Calculations on tetragonal Ni4Zn [I4/m] with DFT (r2SCAN) yield a magnetic moment of 0.43 μB per atom.
With DFT (r2SCAN), we obtain for RbRh5S8 [C2/m] a magnetic moment of 0.00 μB per atom.
Calculations on orthorhombic CoPd2CuGe2 [Pmn21] with DFT (r2SCAN) yield a magnetic moment of 0.00 μB per atom.
With DFT (r2SCAN), we obtain for Al3BC [P63cm] a magnetic moment of 0.00 μB per atom.
Calculations on orthorhombic Y2AgTe [Cmcm] with hybrid DFT (HSE06) yield a magnetic moment of 0.00 μB per atom.
Calculations on monoclinic Cs2CuPuBr6 [C2/m] with r2SCAN+U yield a magnetic moment of 0.50 μB per atom.
With DFT (r2SCAN), we obtain for orthorhombic Co3Rh5 [Cmmm] a magnetic moment of 1.22 μB per atom.
Calculations on orthorhombic Pt5Ni3 [Cmmm] with DFT-PBEsol yield a magnetic moment of 0.36 μB per atom.
Calculations on rhombohedral NaCeS2 [R-3m] with LDA+SOC yield a magnetic moment of 0.24 μB per atom.
With DFT (r2SCAN), we obtain for CeTcPO [P4/nmm] a magnetic moment of 0.10 μB per atom.
With r2SCAN+rVV10, we obtain for triclinic AgSBr3 [P-1] a magnetic moment of 0.06 μB per atom.
Calculations on tetragonal OsIr2ZnGa2Ge2 [P-4n2] with DFT (r2SCAN) yield a magnetic moment of 0.00 μB per atom.
With DFT (r2SCAN), we obtain for Y4Fe3In16 [P4/mmm] a magnetic moment of 0.00 μB per atom.
Calculations on tetragonal LaCoN [P42/mmc] with DFT (r2SCAN) yield a magnetic moment of 0.00 μB per atom.
Calculations on trigonal Os12GeSi11 [P3] with DFT (r2SCAN) yield a magnetic moment of 0.00 μB per atom.
Calculations on orthorhombic Bi2TiO5 [Cmc21] with HSEsol yield a magnetic moment of 0.00 μB per atom.